DFT results

Within DFT (r2SCAN), CaMgAu [P4/nmm] is found to have a VLT (10 nm film) of 33 %, a hyperbolic bandwidth of 0.00 eV and a mean imaginary dielectric constant ε₂ due to interband transitions at wavelengths of 800 to 2500 nm of 26.
Within r2SCAN+rVV10, rhombohedral Bi1 In1 S2 [R-3m, rhombohedral] is found to have a VLT (10 nm film) of 43 %, a hyperbolic bandwidth of 1.27 eV and a mean imaginary dielectric constant ε₂ due to interband transitions at wavelengths of 800 to 2500 nm of 0.10.
La5As4Te [Immm] was studied in r2SCAN+rVV10, where its VLT (10 nm film) equals 46 %, its hyperbolic bandwidth equals 0.00 eV and its mean imaginary dielectric constant ε₂ due to interband transitions at wavelengths of 800 to 2500 nm equals 0.89.
Within r2SCAN+rVV10, orthorhombic Mg1 Pt1 Te2 [Immm, orthorhombic] is found to have a VLT (10 nm film) of 23 %, a hyperbolic bandwidth of 0.27 eV and a mean imaginary dielectric constant ε₂ due to interband transitions at wavelengths of 800 to 2500 nm of 0.62.
monoclinic As1 Se2 Te1 Y4 [P2/m, monoclinic] was studied in r2SCAN+rVV10, where its VLT (10 nm film) equals 73 %, its hyperbolic bandwidth equals 0.13 eV and its mean imaginary dielectric constant ε₂ due to interband transitions at wavelengths of 800 to 2500 nm equals 13.
Within DFT (r2SCAN), monoclinic S5 Sc6 Se1 [C2/m, monoclinic] is found to have a VLT (10 nm film) of 71 %, a hyperbolic bandwidth of 0.00 eV and a mean imaginary dielectric constant ε₂ due to interband transitions at wavelengths of 800 to 2500 nm of 21.
Cs2Na(CO3)2 [R-3m] was studied in DFT (r2SCAN), where its VLT (10 nm film) equals 98 %, its hyperbolic bandwidth equals 0.00 eV and its mean imaginary dielectric constant ε₂ due to interband transitions at wavelengths of 800 to 2500 nm equals 0.75.
orthorhombic Ca2 Sr1 Zn2 [Cmmm, orthorhombic] was studied in DFT (r2SCAN), where its VLT (10 nm film) equals 53 %, its hyperbolic bandwidth equals 0.00 eV and its mean imaginary dielectric constant ε₂ due to interband transitions at wavelengths of 800 to 2500 nm equals 28.
Within DFT (r2SCAN), rhombohedral Al4 Li1 Pd2 [R-3m, rhombohedral] is found to have a VLT (10 nm film) of 70 %, a hyperbolic bandwidth of 0.00 eV and a mean imaginary dielectric constant ε₂ due to interband transitions at wavelengths of 800 to 2500 nm of 12.
Within DFT (r2SCAN), orthorhombic Ag3 Mg1 Sr2 [Fmmm, orthorhombic] is found to have a VLT (10 nm film) of 44 %, a hyperbolic bandwidth of 0.00 eV and a mean imaginary dielectric constant ε₂ due to interband transitions at wavelengths of 800 to 2500 nm of 18.
LaY2ZrN4 [P2/m] was studied in DFT (r2SCAN), where its VLT (10 nm film) equals 77 %, its hyperbolic bandwidth equals 0.00 eV and its mean imaginary dielectric constant ε₂ due to interband transitions at wavelengths of 800 to 2500 nm equals 0.77.
Within DFT (r2SCAN), tetragonal Au2 Ca2 Y1 [P4/mbm, tetragonal] is found to have a VLT (10 nm film) of 36 %, a hyperbolic bandwidth of 0.00 eV and a mean imaginary dielectric constant ε₂ due to interband transitions at wavelengths of 800 to 2500 nm of 39.